Computed values

According to a thermal average over PBEsol's bands (fitted to HSE06's, with spin-orbit coupling), spinel magnesium scandium selenide [No. 227] has a hole conductivity effective mass (HSE06 bands) of 0.756 m_0.
According to a thermal average over PBEsol's bands (fitted to HSE06's, with spin-orbit coupling), BeCdSn2P4 [I-4] has a hole conductivity effective mass (HSE06 bands) of 0.429 m_0.